crystal	space group	method	result
CuOs2F12 (copper osmium fluoride)	P-1	r2SCAN+rVV10	d_NN(Os–F) 1.84 angstrom; d_NN(Cu–F) 1.93 angstrom
MoZn2Al	P4/mmm	r²SCAN	d_NN(Mo–Al) 2.66 angstrom; first-neighbor distance r(Zn–Zn) 2.66 angstrom
Tl3V2Br9	P63/mmc	r2SCAN+U+rVV10	d_NN(V–Br) 2.46 angstrom; d_NN(Tl–Br) 3.39 angstrom
PbBaSiS4	P21/m	r2SCAN+rVV10	d_NN(Si–S) 2.11 angstrom; d_NN(Pb–S) 2.88 angstrom; d_NN(Ba–S) 3.18 angstrom
Kurrol's salt potassium metaphosphate	-	r²SCAN	d_NN(P–O) 1.48 angstrom; d_NN(K–O) 2.69 angstrom
Ag2Mn2AlS6 (silver manganese aluminum sulfide)	C2/m	r²SCAN	d_NN(Mn–S) 2.39 angstrom; d_NN(Al–S) 2.41 angstrom; d_NN(Ag–S) 2.58 angstrom
AuSnTe (gold tin telluride)	Pca21	r2SCAN+rVV10	d_NN(Au–Sn) 2.75 angstrom; d_NN(Au–Te) 2.84 angstrom
K3MoF8 (potassium molybdenum fluoride)	C2/c	r2SCAN+U	d_NN(Mo–F) 1.99 angstrom; d_NN(K–F) 2.59 angstrom